First-principles data

* Y₁₀PN [No. 10]: DFT-HSE06 unit cell volume 352.0 Å³, number of formula units Z 1, volume per atom 29.33 Å³
* Y₉Sb₇O₂₄ [No. 160]: r2SCANh unit cell volume (hexagonal axes) 1844 Å³, number of atoms in the cell 120
* AlGaCu₂S₄ [No. 5]: MACE-MPA-0 (machine-learned potential) unit cell volume 303.8 Å³, number of atoms in the cell 16
* Pd₂BaSb₂ [No. 123]: DFT-PBEsol unit cell volume 123.3 Å³, number of formula units Z 1
* GaInTl₂Se₄ [No. 121]: DFT-PBE unit cell volume 460.1 Å³, number of atoms in the cell 16
* Bi₂La₃Se [No. 71]: DFT-r2SCAN unit cell volume (Z = 2) 409.6 Å³, volume per atom 34.13 Å³
* Ni₂Fe₂Mn [No. 107]: MEAM (force field) unit cell volume (10 atoms) 116.0 Å³, volume per atom 11.60 Å³
* NiGe [No. 12]: BEEF-vdW unit cell volume 222.9 Å³, number of atoms in the cell 16
* UW2Si2C [P4/mmm]: DFT-r2SCAN unit cell volume (6 atoms) 93.06 Å³
* BSb₃N [No. 3]: DFT-r2SCAN unit cell volume 1454 Å³, number of formula units Z 12, volume per atom 24.23 Å³
* TiRbBr₃ [No. 194]: r2SCAN+rVV10 unit cell volume (10 atoms) 298.6 Å³
* GeSSe [No. 156]: DFT (LDA) unit cell volume 60.28 Å³, number of formula units Z 1, volume per atom 20.09 Å³
* BiAg₃Se₄ [No. 121]: PET-OMat-S (machine-learned potential) unit cell volume 466.4 Å³, number of formula units Z 2
* NbHfCN [No. 123]: PET-OMAD-S (machine-learned potential) unit cell volume 45.01 Å³, number of atoms in the cell 4, volume per atom 11.25 Å³
* AgZn2GaTe4 [Pmn21]: DFT-r2SCAN unit cell volume (16 atoms) 473.9 Å³, volume per atom 29.62 Å³
* MnK₃F₆ [No. 14]: r2SCAN+U unit cell volume (20 atoms) 330.2 Å³
* TaLuO₄ [No. 36]: MACE-MPA-0+D3(BJ) (machine-learned potential) unit cell volume (24 atoms) 314.5 Å³
* CdZnCu₂La₂ [No. 164]: DFT-r2SCAN unit cell volume (12 atoms) 273.5 Å³
* Cu₃AsS₃Se [No. 8]: PET-OMat-S (machine-learned potential) unit cell volume (16 atoms) 310.8 Å³, volume per atom 19.43 Å³
* alpha-Sn [No. 227]: AM05 unit cell volume (8 atoms) 284.7 Å³, volume per atom 35.58 Å³
* C₂N₂ [No. 61]: r2SCAN+D3(BJ)-ATM unit cell volume (16 atoms) 263.4 Å³
* GaAlIn₂S₆ [No. 146]: MACE-MPA-0 (machine-learned potential) unit cell volume (hexagonal axes) 610.0 Å³, number of formula units Z 3
* RhW [No. 51]: r2SCAN+SOC unit cell volume (12 atoms) 175.5 Å³
* AlIn₅P₄As₂ [No. 156]: DFT-r2SCAN unit cell volume 312.6 Å³, number of atoms in the cell 12, volume per atom 26.05 Å³
* CsCl-type SrO: DFT-r2SCAN unit cell volume (Z = 1) 29.88 Å³, volume per atom 14.94 Å³
* Ga₂Pd₆Pr₃ [No. 42]: DFT-r2SCAN unit cell volume 1790 Å³, number of atoms in the cell 88
* CoZr₂Ge [No. 11]: MACE-MPA-0 (machine-learned potential) unit cell volume (Z = 2) 144.3 Å³
* PbAg₂O₂ [No. 15]: PET-MAD-S 1.6 (machine-learned potential) unit cell volume 353.4 Å³, number of formula units Z 4
* Zn₂RhGd₃ [No. 123]: DFT-HSE06 unit cell volume (Z = 1) 136.0 Å³
* Mn₃CoFe₂ [No. 10]: DFT-PBEsol unit cell volume (Z = 1) 61.12 Å³, volume per atom 10.19 Å³
* Sn₄CdZn₃Sc₄ [No. 44]: DFT-r2SCAN unit cell volume (24 atoms) 491.6 Å³
* AgPd₃Sr₂Ge₄ [No. 115]: DFT-r2SCAN unit cell volume (Z = 1) 201.8 Å³